| crystal | symmetry | case | functional | result |
|---|---|---|---|---|
| UP2S6 | P42/m | at 600 K | r2SCAN+rVV10 | upper cut-off frequency enclosing 50% of the integrated spectral thermal conductivity κ(ω) for 100 nm grains 33 1/cm; upper cut-off frequency enclosing 90% of the integrated spectral thermal conductivity κ(ω) for 100 nm grains 85 1/cm |
| In4PAsSb2 | Cm, no. 8 | - | MACE-MPA-0 (machine-learned potential) | formation enthalpy -0.14 eV/atom |
| PbGeS2Se2 | C2/m, no. 12 | - | rVV10 | frequency of the lowest Γ-point optical mode (negative values denote imaginary frequencies) -112.7 1/cm |
| Sc2Cs3Cl9 | R-3c, no. 167 | - | r2SCAN+rVV10 | formation enthalpy -2.55 eV/atom |
| AgLaFr2Br6 | Fm-3m, no. 225 | Se on the Br site (SeBr), 1/18 substitution | DD-r2SCANH | calculated widest gap in the density of states around EF 3.362 eV; calculated energy gap between occupied and unoccupied states 1.999 eV; net spin magnetisation per cell 1 μ_B; maximum site-projected spin moment 0.414 μ_B |
| Al3Zr3Si2 | P-62m, no. 189 | - | DFT-r2SCAN | wavelength of the reflectance dip 490 nm; reflectivity at the dip 46 % |
| beta-Ga2O3 | C2/m | Al on Ga's site next to F on O's site | DFT-r2SCAN | pairing energy (Al(Ga)× + F(O)• ⇌ (Al(Ga)-F(O))•, isolated defects minus complex) 0.00 eV |
| HfTiNi | Cmcm | - | DFT-r2SCAN | unscreened free-carrier plasma energy ħω_p 4.12 eV; minimum Drude plasma frequency over polarization directions 4.01 eV; lowest plasmon excitation energy 15.31 eV; Q_LSP (−ε′/ε″) at 633 nm 0.16; fraction of incident sunlight absorbed by an opaque specimen 39 %; fraction of daylight transmitted by a 10-nm-thick film 22 % |
| BiPd6Ba2Sb | C2/m, no. 12 | - | r2SCAN+rVV10 | L* value 75; CIELAB a* (+ red, − green) 2; CIELAB b* -1; C*ab 2 |
| SnSc | Cmcm, no. 63 | - | DFT-r2SCAN | elastic stiffness C11 117 GPa; elastic stiffness C12 35.9 GPa; elastic stiffness C13 75.3 GPa; elastic stiffness C22 164 GPa; elastic stiffness C23 24.1 GPa; elastic stiffness C33 129 GPa |
| Ga2Pd8P | P4/mmm, no. 123 | - | DFT-r2SCAN | L* value 84; CIELAB a* (+ red, − green) -2; CIELAB b* 4; C*ab 5 |
| Ta6FeAs2 | P-62m | - | DFT-r2SCAN | principal component of the electric field gradient at the iron site -0.94 ×10²¹ V/m²; asymmetry parameter of the electric field gradient at Fe 0.00; principal component of the electric field gradient at the arsenic site -0.03 ×10²¹ V/m² |
| GaCu2AgO4 | I-42m, no. 121 | - | MS1 | maximum site-projected spin moment 0.696 μ_B |
| CuSr2O2Br | R-3m, no. 166 | calculated at 300 K | DFT-r2SCAN | phonon thermal conductivity (κph) 5.3 W/(m K); κL (isotopically pure) 5.3 W/(m K); κ_lat (grain size 100 nm) 4.0 W/(m K); lattice thermal diffusivity (D_lat) 3.2 mm²/s; ρc_v 1.64 MJ/(m³ K); heat-capacity-weighted phonon–phonon linewidth in per cent of frequency 1.5 |
| InBi2TlLi8O12 | P2, no. 3 | - | DFT-r2SCAN | formation enthalpy -1.64 eV/atom |
| GaY8Ge5 | I-4, no. 82 | - | DFT-r2SCAN | average atomic basin volume of yttrium from Bader analysis 17.3 Å³; average atomic basin volume of gallium from Bader analysis 34.7 Å³; average atomic basin volume of germanium from Bader analysis 35.0 Å³ |